Simulation summary

1. C2H4CuN8O2 (space group P-1), (010) surface, ending in NH over N: r²SCAN+rVV10 position of filled surface states above the valence band edge 0.12 eV, mean of the two principal surface stresses (tension positive) -0.1 N/m
2. Cu2CaGeS4 (space group I-42m): GGA-PBEsol lowest zone-center optical phonon frequency (negative if imaginary) 54.96 cm⁻¹
3. monoclinic Ag2CO3, +1.5% (010) biaxial strain: HSE lowest zone-center optical phonon frequency (negative if imaginary) 14.35 cm⁻¹
4. Sc3ZrO (space group Cm): r²SCAN magnetic moment 0.00 μB/atom
5. C13H16N4O5 (space group Cc): r²SCAN+rVV10 m_e* 34.00 m_e
6. Pt4AgCu5 (space group Pmmm): HSE enthalpy of formation -0.14 eV/atom
7. GaTiF6 (space group P-1): r²SCAN+U and HSE06 frequency of the strongest IR mode 530 cm⁻¹, I_IR of the strongest band 700 km/mol, ΣI_IR 2918 km/mol, highest LO frequency of the IR-active modes 691 cm⁻¹
8. CoAuS2(11-20) surface (space group R-3m), CoAuS2-terminated, with CoAuS2 beneath: r²SCAN surface formation energy 0.88 J/m2
9. MnNi4Cu (space group P2_1/m): r²SCAN bare plasma frequency ω_pl 5.34 eV, square root of the mean-square Fermi velocity 4.21 ×10⁵ m/s, ρ_0λ product 9.77 ×10⁻¹⁶ Ω m², plasma frequency along the direction where it is lowest 5.08 eV, maximum plasma frequency 5.53 eV, figure of merit ρλ along the optimal transport axis 8.63 ×10⁻¹⁶ Ω m²
10. TaPd3 contact to 4H-SiC (000-1): r²SCAN interface energy 1.39 J/m2
11. Ti3Ta2Al2 (space group R-3m): r²SCAN modulus of the Ta atomic spin moment with SO coupling 0.25 μB
12. Zn2GeS4 (space group I-42m), conduction-band electrons: r²SCAN + SOC (S²σ/τ)_max at T = 300 K 11 ×10¹⁰ W/(m K² s), (S²σ/τ)_max at T = 600 K 29 ×10¹⁰ W/(m K² s), (S²σ/τ)_max at T = 900 K 41 ×10¹⁰ W/(m K² s)